Calculated properties

* MoO₂H (P2₁/m, No. 11): HSE06 hybrid DFT max. abs. magnetic moment per Mo atom (within atomic spheres) 1.71 μ_B